First-principles data

Formula  Symmetry  Case  Theory  Remark  Result
TaRhAu₂  I4̄m2  -  r²SCAN  -  wavelength (dip in reflectance) 700 nm; reflectance (dip in reflectance) 49 %
Ti₄AlC₂Sb  P6̄m2  -  r²SCAN  -  states at the Fermi level per eV per atom of its element (Ti 3d) 0.54; states at the Fermi level per eV per atom of its element (Al 3p) 0.11; states at the Fermi level per eV per atom of its element (C 2p) 0.040; states at the Fermi level per eV per atom of its element (Sb 5s) 0.016; states at the Fermi level per eV per atom of its element (Sb 5p) 0.34
lithium hexafluoromolybdate(IV)  P312  -  r²SCAN  -  formation energy -2.92 eV per atom
In₄Sb₃Bi  P4̄3m  biaxial ε∥ = +4.5%, (001) plane  BEEF-vdW  -  lowest optical phonon at the zone centre (negative if imaginary) 29.24 cm⁻¹
Ba4Nb2WO12  R3m  electrons  HSE06 + spin-orbit coupling  -  Seebeck coefficient at 900 K (doping 1e+18 per cm³) -737 μV/K; Seebeck coefficient at 900 K (doping 1e+19 per cm³) -539 μV/K; Seebeck coefficient at 900 K (doping 1e+20 per cm³) -346 μV/K; Seebeck coefficient at 900 K (doping 1e+21 per cm³) -184 μV/K
MnCuGaAl  Pmmm  -  r²SCAN  -  formation energy -0.22 eV per atom
Li₂TlBr₃  P4̄m2  -  r2SCAN+rVV10 shifted to the HSE06 gap  -  refractive index at 589 nm (across c) 1.99; refractive index at 589 nm (along c) 1.97
Ca₂MgPd₃As₄  P4̄m2  -  r²SCAN  -  colour CIELAB (L*) 64; colour CIELAB (a*) 9; colour CIELAB (b*) 2; colour CIELAB (C*) 10
Mg₄MnNb₃N₈  R3̄m  -  r²SCAN  -  reflectance (450 nm) 29 %; reflectance (550 nm) 20 %; reflectance (633 nm) 25 %; reflectance (650 nm) 23 %
Cd₄SeS₃  R3m  vanadium substitutional on cadmium, 3a (0, 0, 0)  r2SCAN+rVV10 with HSE06 band edges  -  unpaired electrons (charge +1) 2; unpaired electrons (charge 0) 3
MgGa₂SiN₄  I4̄2m  -  r2SCAN+D3(BJ)-ATM  -  lowest optical phonon at the zone centre (negative if imaginary) 213.2 cm⁻¹; mean electronic relative permittivity 4.766; long-wavelength refractive index (mean over directions) 2.183; birefringence (extraordinary less ordinary index) 0.017
Y₂NiGe₄  Amm2  -  r²SCAN  -  bulk modulus 90 GPa
Y₂Ni₁₆Zn  R3m  -  r²SCAN  -  net magnetic moment 0.38 μB per atom
CrF4  P21/c  -  r2SCAN+U+rVV10  -  hole mass (at 9° from c) 12 m_e; hole mass (along b) 18 m_e; hole mass (at 9° from the normal to the bc plane) 38 m_e
KLaCdBr₆  P3̄1c  -  r2SCAN+rVV10  -  mean electron effective mass 1.30 electron masses
C₄H₈F₂O₆Pb₂S₂  C2/c  -  r2SCAN+rVV10  -  distance to the next valence band 0.00 eV
NiCrF₆  R3̄  at T = 600 K  r2SCAN+U  -  frequency below which heat is carried in 100 nm grains (50%) 79 cm-1; frequency below which heat is carried in 100 nm grains (90%) 233 cm-1
BaCoO₂  P3₁21  -  PBEsol+DMFT  -  largest lasting moment of a d shell in the paramagnet 2.824 μB; largest instantaneous moment of a d shell 2.858 μB
Y₃In₃HfSe₈  R3̄m  -  r2SCAN+rVV10  -  band centre from the valence band top (filled shells, Se 4p) -3.44 eV
NdOCl  P4/nmm  Cl vacancy  r2SCAN with HSE06 band edges  further charges may be stable  zero phonon line (hole capture at charge 0) 4.67 eV; mean phonon energy (hole capture at charge 0) 34 meV; emission peak if radiative (hole capture at charge 0) 3.87 eV
MgCd₃Sb₈Si₂Br₁₆  P3m1  -  r2SCAN+rVV10  -  bulk modulus 15 GPa
YRuCu  Imma  +1% biaxial strain in the (001) plane  GGA-PBEsol  without LO-TO splitting  highest zone-center phonon frequency 261 cm⁻¹
disilicon carbide  P2₁  -  r²SCAN  -  formation energy 0.39 eV per atom
Ta6CN  P-31c  -  r²SCAN  -  plasma frequency 2.55 eV; rms Fermi velocity 2.19 ×10⁵ m/s; resistivity times mean free path 17.6 ×10⁻¹⁶ Ω m²; lowest plasma frequency 2.47 eV; highest plasma frequency 2.72 eV; resistivity times mean free path along best axis 16.7 ×10⁻¹⁶ Ω m²